First-principles data

Compound	Space group	Method	Result
Rb5LiO6	Imm2	DFT (PBEsol)	ε_∞ (isotropic average) 2.684; mean long-wavelength refractive index 1.638
rhombohedral ZnPd(BO3)2	R-3, #148	r2SCAN+rVV10	calculated E_g 2.0 eV
monoclinic Au8Zn2Ga	C2/m, #12	r2SCAN meta-GGA	CIE L* 87; CIELAB a* 0.00; b* 6; CIELAB chroma 6
tetragonal In2S3	I41md, #109	r2SCAN+rVV10 and r2SCAN	C11 50.2 GPa; C12 8.6 GPa; C13 9.8 GPa; C33 38.0 GPa; C44 13.3 GPa; C66 4.1 GPa